Simulation summary

When C3S8 in P-1 is calculated with r²SCAN+rVV10, the mean electron effective mass is 2.10 electron masses.
When Cs2NaO4V in P21/m is calculated with r²SCAN, the bulk modulus is 36 GPa.
When spinel mercury chromium sulfide is calculated with r²SCAN, the rms displacement along one axis at 0 K (Hg) is 0.038 Å, the rms displacement along one axis at 0 K (Cr) is 0.041 Å and the rms displacement along one axis at 0 K (S) is 0.048 Å.
When LiO6Pb2Ti in R3 (+3% strain applied along the [1-100] axis) is calculated with BLYP, the density of states within about 0.2 eV of the Fermi level is 0.296 states/eV per atom.